Calculated properties

## Zn(OH)2 (P212121)
r²SCAN results
conventional cell volume (Z = 4): 209.4 Å³

## Hg2ZnTeSe2 (I-4m2)
r2SCAN+rVV10 results
conventional cell volume: 340.7 Å³
number of formula units Z: 2

## beta-quartz SiO2
BKS (force field) results
conventional cell volume: 124.3 Å³
number of atoms in the cell: 9
volume per atom: 13.81 Å³

## Li2BaSnS4 (I-42m)
r2SCAN+rVV10 results
conventional cell volume: 377.1 Å³
number of formula units Z: 2

## Ge2SiC (R3m)
LDA results
conventional cell volume (hexagonal axes): 218.4 Å³
number of formula units Z: 3

## Pb4TeSe3 (R3m)
LDA results
conventional cell volume (hexagonal axes, 24 atoms): 689.1 Å³
volume per atom: 28.71 Å³

## TlBi (Pm-3m)
revTPSS results
conventional cell volume: 59.29 Å³
number of atoms in the cell: 2

## Ta2PtPd (Cmmm)
r2SCAN+rVV10 results
conventional cell volume (Z = 2): 128.3 Å³

## SrPb (Cmcm)
r²SCAN results
conventional cell volume: 292.1 Å³
number of atoms in the cell: 8

## Y2ScSe3 (Immm)
r²SCAN results
conventional cell volume: 273.1 Å³
number of atoms in the cell: 12

## LaNiIr2Al4 (R-3m)
r²SCAN results
conventional cell volume (hexagonal axes, Z = 3): 409.7 Å³

## MgGaGeN3 (P3m1)
r²SCAN results
conventional cell volume (Z = 6): 419.4 Å³

## Al2Ti2O7 (C2/c)
rigid-ion Morse (force field) results
conventional cell volume (44 atoms): 529.5 Å³

## MgNa2SnTe4 (I-4)
HSE06 results
remark: doubtful: it relaxed to a cell whose proportions differ from the given one's by over 8%
conventional cell volume: 607.2 Å³
number of atoms in the cell: 16

## La4NiPdSn8 (Cm)
r²SCAN results
conventional cell volume (Z = 2): 753.2 Å³
volume per atom: 26.90 Å³

## TaNbC (P3m1)
MACE-MPA-0 (machine-learned potential) results
conventional cell volume: 41.70 Å³
number of atoms in the cell: 3